1. Cd2Zn5S4Se3 (R3m): DFT (PBEsol) θ_D^el 269.0 K